Computed values

We ran DFT-r2SCAN on CrB-type niobium monoboride and found that its unit-cell volume is 91.34 Å³ and its number of formula units Z is 4.
We ran DFT-PBEsol on Ge₂C (space group I4₁/amd) and found that its unit-cell volume is 181.5 Å³ and its number of atoms in the cell is 12.
When NaAlP₂S₆ (space group C2) is calculated with r2SCAN+D3(BJ), the unit-cell volume is 412.5 Å³ and the number of atoms in the cell is 20.
When Na2BaSrP2 (space group P-4m2) is calculated with DFT-HSE06, the unit-cell volume (6 atoms) is 184.6 Å³.
We ran MACE-MPA-0 (machine-learned potential) on BaCrS₂O₈ (space group R3̄) and found that its unit-cell volume (hexagonal axes, 36 atoms) is 501.2 Å³.
When Sc2Pt2Al (space group Immm) is calculated with vdW-DF-cx, the unit-cell volume is 179.8 Å³, the number of formula units Z is 2 and the volume per atom is 17.98 Å³.
When HfZr₂TiN₄ (space group Pmm2) is calculated with DFT-PBE, the unit-cell volume is 91.46 Å³ and the number of atoms in the cell is 8.
We ran DFT-r2SCAN on LaVO4 (space group P21/c) and found that its unit-cell volume (24 atoms) is 334.3 Å³.